DFT results

CrInS5Zn2 in Pc, #7 by r2SCAN+rVV10 -> volume of the unit cell 745.2 Å³, number of atoms in the cell 36
Al2SSe2 in Cc, #9 by LDA -> volume of the unit cell (20 atoms) 457.1 Å³
YSc15Zr4 in P4/mmm by r2SCAN -> volume of the unit cell (Z = 1) 498.8 Å³
Pt3Se4Te2 in P-3m1, #164 by rVV10 -> volume of the unit cell (Z = 1) 211.1 Å³, volume per atom 23.45 Å³
Co2FeNi in I-4m2, #119 by SevenNet-0 (machine-learned potential) -> volume of the unit cell 88.63 Å³, number of atoms in the cell 8
Cu2O5Zr in P21/m, #11 by r2SCAN -> volume of the unit cell 355.8 Å³, number of formula units Z 4
AgMgNaS4Sn in I-4, #82 by LDA -> volume of the unit cell 375.8 Å³, number of formula units Z 2, volume per atom 23.48 Å³
O12P3Sr2V in C2/c, #15 by r2SCAN -> volume of the unit cell 949.0 Å³, number of atoms in the cell 72, volume per atom 13.18 Å³
AuBa2Mg in P4/mmm, #123 by r2SCAN -> volume of the unit cell (4 atoms) 146.0 Å³
Cs2I4Te in I4/mmm, #139 by r2SCAN -> volume of the unit cell 756.4 Å³, number of atoms in the cell 14, volume per atom 54.03 Å³
Hg3BeSe4 in I-42m by r2SCANh -> volume of the unit cell (16 atoms) 409.1 Å³
K4NaAt5 in R-3m by r2SCAN+rVV10 -> volume of the unit cell (hexagonal axes) 1321 Å³, number of formula units Z 3, volume per atom 44.03 Å³